When Au$_4$Y$_2$Zn (space group C2/m) is calculated with r2SCAN meta-GGA, the formation energy is -0.72 eV per atom.

When Cs$_4$NNaPbS$_3$ (space group P1) is calculated with r2SCAN meta-GGA, the formation energy is -0.99 eV per atom.

When Cu2SiSe3 (space group Imm2) is calculated with PET-OMat-S (machine-learned potential), the formation energy is -0.28 eV per atom.

When La2Rh5As2 (space group P4/mmm) is calculated with r2SCAN meta-GGA, the formation energy is -0.84 eV per atom.

We ran MACE-MPA-0 (machine-learned potential) on ordered In$_{0.8}$Ga$_{0.2}$Sb (space group R-3m) and found that its formation energy is 0.01 eV per atom.

We ran r2SCAN+U on AsCaMn$_2$O$_4$ (space group C2) and found that its formation energy is -1.99 eV per atom.

When AgGeMn$_2$Te$_4$ (space group I-42m) is calculated with r2SCAN+rVV10, the formation energy is -0.25 eV per atom.

We ran r2SCAN meta-GGA on Ag$_3$Sr$_7$ (space group P6$_3$mc) and found that its formation energy is -0.17 eV per atom.